Calculated properties

## BiO6PZn2 (#62)
DFT (r2SCAN) results
net moment: 0.00 μB/formula unit

## FeGa5U (#123)
DFT (r2SCAN) results
remark: other calculations of this phase find no net moment
total magnetic moment per formula unit: 1.14 μB

## CsBeVS3 (R3m)
DFT (r2SCAN) results
remark: the magnetic order is undecided
net moment: 2.00 μB/formula unit

## S2SeZr (#6)
HSE06+D3 results
net magnetic moment: 0.00 μB per formula unit

## Cs3O4RbTa (#46)
r²SCAN+rVV10 results
remark: the magnetic order is undecided
magnetic moment: 0.59 μB/formula unit

## CaMgMn3O8 (Cm)
DFT (PBEsol) results
remark: another spin order may be lower
net magnetic moment: 9.00 μB per formula unit

## CuTe2 (P-3m1)
r²SCAN+rVV10 results
total magnetic moment: 0.00 μB per formula unit

## B5BeTi3 (#155)
DFT (r2SCAN) results
net magnetic moment: 0.00 μB per formula unit

## Ge15Sb32SnSrZn15 (#81)
HSEsol results
total magnetic moment: 0.00 μB/formula unit

## OSe2Sm2 (#14)
r²SCAN+rVV10 results
remark: 4f moments left out
total magnetic moment per formula unit: 0.00 μB

## Ni3(BO3)2 (Pnnm)
r²SCAN+D4 results
remark: in its own antiferromagnetic order
magnetic moment: 0.00 μB per formula unit

## In2P2Sr (#194)
DFT (r2SCAN) results
magnetic moment per formula unit: 0.00 μB

## marcasite FeTe2
r²SCAN+rVV10 results
total magnetic moment: 0.00 μB per formula unit

## Cd4SbP3 (P21)
r²SCAN+rVV10 results
total magnetic moment per formula unit: 0.00 μB

## CuN2Sr2 (#139)
DFT (r2SCAN) results
remark: the magnetic order is undecided
net moment: 0.00 μB/formula unit

## Ge2Pu (#15)
DFT (PBEsol) results
total magnetic moment per formula unit: 0.00 μ_B